Simulation summary

We ran DFT (PBE) on Sn3Ge3Si4 (Imm2) and found that its unit cell volume is 514.2 Å³, its number of formula units Z is 2 and its volume per atom is 25.71 Å³. When La2Pt5B2 (P4/mmm) is calculated with DFT-LDA, the unit cell volume (Z = 1) is 145.5 Å³. When Rh5Al2Si (Pbam) is calculated with r2SCAN meta-GGA, the unit cell volume (16 atoms) is 212.2 Å³ and the volume per atom is 13.26 Å³. We ran r2SCAN+U on BaCuO2 (P42/mmc) and found that its conventional cell volume (Z = 2) is 120.7 Å³.